{"compound": "intermetallic CsK3Au4", "space_group": "No. 166", "method": "DFT-r2SCAN", "r2SCAN band gap without spin-orbit coupling [eV]": 0.30}
{"compound": "Gd2W2O9 (gadolinium tungsten oxide)", "space_group": "No. 14", "method": "DFT-r2SCAN", "2p orbital population per O atom (occupied states)": 4.8, "mean energy of the filled oxygen 2p states measured from the valence band edge [eV]": -2.37}
{"compound": "glassy GeAsTeSe (atomic ratio Ge:As:Te:Se = 44:26:10:20)", "method": "r2SCAN with HSE06's shift", "remark": "a learned potential made the glass; this method failed a lab check: Tauc gap, between like materials", "calculated optical band gap Eg from the Tauc plot [eV]": 0.449}
{"compound": "Ni2Te3O8", "space_group": "C2/c", "method": "r2SCAN+U+rVV10", "theoretical density [g/cm³]": 5.77, "energy relative to competing phases [meV atom⁻¹]": -17}
{"compound": "AuAlSe2 (gold aluminum selenide)", "space_group": "No. 72", "method": "r2SCAN+rVV10", "stiffness coefficient c44 [GPa]": 14.5, "stiffness coefficient c55 [GPa]": 19.2, "stiffness coefficient c66 [GPa]": 17.1}
{"compound": "Ti7Zn8SiN16", "space_group": "No. 1", "method": "r2SCANh", "theoretical density [g/cm³]": 4.92, "energy relative to competing phases [meV atom⁻¹]": 9}
{"compound": "intermetallic Sc2AuGa", "space_group": "No. 123", "method": "DFT-r2SCAN", "reflectance at 450 nm [%]": 43, "reflectance at 550 nm [%]": 44, "reflectance at 633 nm [%]": 44, "reflectance at 650 nm [%]": 45}
{"compound": "SnSTe", "space_group": "No. 160", "system": "neutral antisite tin on the tellurium sublattice (3-fold site), 24-atom host supercell", "method": "v2-sregTM", "D(E) averaged from about 0.4 eV below to about 0.4 eV above EF [states/eV per atom]": 0.351}